{"compound": "HfZnBa2Se5", "space_group": "Cmc21, orthorhombic", "method": "r²SCAN+rVV10", "calculated non-polar reference's band gap [eV]": 0.46}
{"compound": "ZnMnTi2O6", "space_group": "R3", "system": "at 300 K", "method": "r²SCAN+U", "lattice thermal conductivity [W/(m K)]": 5.5, "isotopically pure lattice thermal conductivity [W/(m K)]": 5.5, "lattice thermal conductivity in 100 nm grains [W/(m K)]": 3.8, "lattice thermal diffusivity [mm²/s]": 1.8, "isochoric heat capacity [MJ/(m³ K)]": 2.99, "heat capacity weighted anharmonic linewidth percent of frequency": 3.0}
{"compound": "NbSb3P6O24", "space_group": "R3, rhombohedral", "method": "r²SCAN + SOC", "valence spin splitting [meV]": 0.00, "conduction spin splitting [meV]": 0.00}
{"compound": "CrCaO3", "space_group": "P-1, triclinic", "method": "DFT-HSE06", "calculated least direct gap [eV]": 2.07}
{"compound": "AuTiZr2C", "space_group": "P4/mmm, tetragonal", "method": "DFT-r2SCAN", "states at Fermi level with spin-orbit coupling [per eV per atom]": 0.40}
{"compound": "SbScSe2Te", "space_group": "Cm, monoclinic", "method": "r²SCAN+D3(BJ)", "remark": "without LO-TO splitting", "top optical phonon [cm-1]": 260}
{"compound": "Mg4NiMn3O8", "space_group": "R-3m", "method": "r²SCAN+U", "bulk modulus [GPa]": 168}
{"compound": "Rh (111)/scheelite-structured CaWO4 (001)", "method": "r²SCAN+rVV10 with HSE06 band edges", "electron barrier [eV]": 1.66}
{"compound": "PdSO4", "space_group": "C2/c, monoclinic", "method": "DFT-r2SCAN", "static permittivity": 5.6}
{"compound": "CrB on AlGaAs2(110)", "method": "r²SCAN with HSE06 band edges", "remark": "this method failed its lab check", "electron barrier [eV]": 0.68, "hole barrier [eV]": 1.06}
{"compound": "InCd2AgS4", "space_group": "I-42m, tetragonal", "system": "Ag vacancy", "method": "r²SCAN+rVV10 with HSE06 band edges", "transition level above valence band (0/-1) [eV]": 0.10, "transition level below conduction band (0/-1) [eV]": 1.66}
{"compound": "Pt2VS5Se", "space_group": "P3m1, trigonal", "method": "r²SCAN+D3(BJ)", "remark": "without LO-TO splitting", "top optical phonon [cm-1]": 352}